{"compound": "ordered SrTe₀.₂₅Se₀.₇₅", "space_group": "Pm3̄m", "method": "LDA (VWN)", "remark": "doubtful: it includes the strain energy of another functional's geometry", "mixing energy relative to SrSe and SrTe in the Fm3̄m structure [meV atom⁻¹]": 33.62}